formula & space group & system & method & remark & magnetization M [μB/atom] \\
\hline
monoclinic Ga1 Sc5 & No. 8 & - & r2SCAN & - & 0.00 \\
monoclinic Br2 Cl4 K1 Mo1 Rb1 & No. 5 & +2.4% uniaxial strain along [001], other dimensions held & PBEsol & - & 0.22 \\
rhombohedral Ba2 K1 P1 & No. 166 & - & r2SCAN & the magnetic order is undecided & 0.18 \\
Cd2MnS3 & P63mc & on the lattice of Cd2ZnS3 & vdW-DF-cx & - & 0.83 \\
triclinic Ba1 Cu1 O8 S2 & No. 2 & - & r2SCAN+U & - & 0.00 \\
triclinic Ba4 Mo1 O12 Pu3 & No. 2 & - & r2SCAN+U & - & 0.00 \\
Cs2XeF6 & Cmce & - & r2SCAN & - & 0.00 \\
orthorhombic Ag2 Ba3 Mg3 & No. 62 & - & r2SCAN & - & 0.10 \\
Fe3Co8Ga5 & R-3m & - & r2SCAN & - & 0.00 \\
Y3B2 & Cmmm & - & r2SCAN & the magnetic order is undecided & 0.14 \\
tetragonal H6 Na1 Pr1 Ru1 & No. 129 & - & HSE06 & - & 0.22 \\
cubic chromium monocarbide & No. 225 & - & AM05 & - & 0.61 \\